monoclinic TiNb2Co4Al5 intermetallic in Pm
functional: DFT (PBEsol)
unit-cell volume (Z = 1): 162.3 Å³

orthorhombic CoNiGeSi in Pmn2_1
functional: DFT (PBEsol)
volume of the unit cell: 98.34 Å³
number of formula units Z: 2

cubic Li2PdAu intermetallic in Fm-3m
functional: PET-MAD-S 1.6 (machine-learned potential)
conventional cell volume: 218.2 Å³
number of formula units Z: 4

orthorhombic ScMgAlO4 (scandium magnesium aluminum oxide) in Imma
functional: DFT (PBEsol)
unit-cell volume: 302.8 Å³
number of atoms in the cell: 28
volume per atom: 10.82 Å³

willemite-II Si3N4
functional: DFT (PBE)
conventional cell volume (28 atoms): 275.7 Å³

hexagonal SrTe (strontium telluride) in P6_3/mmc
functional: vdW-DF-cx
cell volume V (4 atoms): 148.4 Å³

YScAlN3 in I4mm
functional: DFT (PBEsol)
unit cell volume (12 atoms): 139.9 Å³
volume per atom: 11.65 Å³

orthorhombic Ir2In2B (iridium indium boride) in Immm
functional: DFT (PBEsol)
cell volume V (Z = 2): 156.8 Å³
volume per atom: 15.68 Å³

rhombohedral Mg3TeSe2 in R3m
functional: HSEsol
volume of the conventional unit cell (hexagonal axes, Z = 3): 506.2 Å³

triclinic AlBrI2 in P-1
functional: BEEF-vdW
unit cell volume (Z = 2): 369.0 Å³

HfSi3O8 in C2
functional: DFT (PBE)
unit-cell volume: 440.0 Å³
number of atoms in the cell: 24

monoclinic CaLaAuTe3 (calcium lanthanum gold telluride) in C2/m
functional: r2SCAN+rVV10
unit cell volume (24 atoms): 759.6 Å³

tetragonal LiCuGa2Se4 (lithium copper gallium selenide) in I-42m
functional: hybrid DFT (HSE06)
conventional cell volume (16 atoms): 360.4 Å³
volume per atom: 22.52 Å³

Cu7Zn4Ge in P-1
functional: DFT (r2SCAN)
volume of the conventional unit cell: 149.2 Å³
number of formula units Z: 1
volume per atom: 12.43 Å³

hexagonal TaIn2 intermetallic in P6_222
functional: hybrid DFT (HSE06)
unit-cell volume: 187.6 Å³
number of formula units Z: 3

monoclinic C5H4 in P2_1/m
functional: r2SCAN+rVV10
cell volume V: 225.0 Å³
number of atoms in the cell: 36

RbMg4Sb3 in P4/mmm
functional: r2SCAN+rVV10
unit cell volume: 245.9 Å³
number of atoms in the cell: 8
volume per atom: 30.74 Å³

rhombohedral AgCoTe2 (silver cobalt telluride) in R-3m
functional: DFT (r2SCAN)
unit-cell volume (hexagonal axes): 298.7 Å³
number of formula units Z: 3

MnCo in Pm-3m
functional: DFT (r2SCAN)
unit cell volume (2 atoms): 23.11 Å³
volume per atom: 11.56 Å³

NbPtIn in F-43m
functional: DFT (PBEsol)
volume of the conventional unit cell: 237.4 Å³
number of atoms in the cell: 12
volume per atom: 19.79 Å³

rhombohedral Zr6NS in R32
functional: DFT (r2SCAN)
unit cell volume (hexagonal axes): 962.9 Å³
number of formula units Z: 6
volume per atom: 20.06 Å³

hexagonal Nb2AsSe2 in P6_3/mmc
functional: DFT (r2SCAN)
conventional cell volume: 205.0 Å³
number of atoms in the cell: 10
volume per atom: 20.50 Å³

Al2BAs3 in I-4m2
functional: PET-MAD-S 1.6 (machine-learned potential)
cell volume V: 236.7 Å³
number of formula units Z: 2

triclinic Au2P2SeS3 in P1
functional: HSE06+D3(BJ)
volume of the conventional unit cell: 167.6 Å³
number of atoms in the cell: 8

BeCAs2 in I-42d
functional: DFT (PBEsol)
unit cell volume: 484.7 Å³
number of atoms in the cell: 32
volume per atom: 15.15 Å³

triclinic Hf2TiSe4S2 in P-1
functional: rVV10
unit-cell volume: 214.4 Å³
number of formula units Z: 1

trigonal Ni3Ag2Cu3Pd4 intermetallic in P3m1
functional: MACE-MPA-0 (machine-learned potential)
unit-cell volume: 168.7 Å³
number of formula units Z: 1

Al2Co3 in R-3m
functional: PET-OMat-S (machine-learned potential)
volume of the unit cell (hexagonal axes): 176.9 Å³
number of atoms in the cell: 15
volume per atom: 11.79 Å³

β-TeO2
functional: r2SCAN+D4
unit cell volume (24 atoms): 370.3 Å³

tetragonal FeNi12Sn3 intermetallic in P4/mmm
functional: DFT (r2SCAN)
cell volume (16 atoms): 194.2 Å³

orthorhombic CaV2O5 (calcium vanadium oxide) in Pmmn
functional: SevenNet-l3i5 (machine-learned potential)
remark: not the ground state
conventional cell volume (16 atoms): 212.0 Å³

monoclinic Ca2LaRuO6 (calcium lanthanum ruthenium oxide) in Pc
functional: DFT (r2SCAN)
unit cell volume: 264.6 Å³
number of atoms in the cell: 20